Simulation summary

Q: What does r2SCAN+rVV10 give for fcc Au(111)/tetragonal YPO$_{4}$(110)?
A: The shortest distance across is 2.45 Å and the interface dipole is 0.324 eV.

Q: What does r2SCAN+rVV10 give for CsCl-type ThTe(100)/tetragonal Sr$_{2}$TiO$_{4}$(001)?
A: The shortest distance across is 2.20 Å and the interface dipole is 2.85 eV.

Q: What does r2SCAN+rVV10 give for trigonal Sb$_{2}$Te(0001)/monoclinic ScAl$_{3}$N$_{4}$(010) [wurtzite (11-20)]?
A: The shortest distance across is 2.23 Å and the interface dipole is 0.68 eV.

Q: What does r2SCAN+rVV10 give for SiO$_{2}$(001) [I$\bar{4}$2d]/cubic GaAs(100)?
A: The shortest distance across is 1.85 Å.

Q: What does r2SCAN+rVV10 give for P41212 SiO2(100) on Pm-3m SrZrO3(110)?
A: The shortest distance across is 1.60 Å.

Q: What does r2SCAN+rVV10 give for hexagonal Nb$_{4}$AlC$_{3}$(0001)/tetragonal CuGaTe$_{2}$(103)?
A: The shortest distance across is 2.65 Å and the interface dipole is -0.10 eV.

Task: estimate the r2SCAN+rVV10 result for hexagonal CrSi$_{2}$(10$\bar{1}$0)/tetragonal CuGaS$_{2}$(110).
Answer: shortest distance across 2.19 Å

Task: estimate the r2SCAN+rVV10 result for Fd-3m LaRu2(111) on Fm-3m PbTe(111).
Answer: shortest distance across 2.72 Å

Task: estimate the r2SCAN+rVV10 result for hexagonal NiSb(0001)/benitoite-type BaTiSi$_{3}$O$_{9}$(0001).
Answer: shortest distance across 1.97 Å

Q: What does r2SCAN+rVV10 give for P4/mmm MnAl(001) on P4/nmm AcOBr(001)?
A: The shortest distance across is 2.85 Å.

Q: What does r2SCAN+rVV10 give for hexagonal Ti(10$\bar{1}$1)/orthorhombic GeS(100)?
A: The shortest distance across is 2.27 Å and the interface dipole is -0.683 eV.

Q: What does r2SCAN+rVV10 give for Fm-3m Pd(111) on R-3m Ge4As2Te7(0001)?
A: The shortest distance across is 2.50 Å and the interface dipole is 0.75 eV.